Sr3Mn2TiO9 [P-3m1]; r2SCAN+U; isochoric heat capacity (50 K) 38 J/(mol K); isochoric heat capacity (100 K) 122 J/(mol K); isochoric heat capacity (200 K) 238 J/(mol K); isochoric heat capacity (298 K) 296 J/(mol K); isochoric heat capacity (600 K) 350 J/(mol K); isochoric heat capacity (1000 K) 364 J/(mol K)